DFT results

Formula, Space group, Case, Theory, Mobility of electrons in the photodiode [cm²/(V s)], Mobility of holes in the photodiode [cm²/(V s)]
In3PS3, No. 20, "wavelength: 355, thickness: 2000, diameter: 50, bias: 3, gap: HSE06, bands: semilocal", AMSET (on r2SCAN's bands), 160.7, 6.1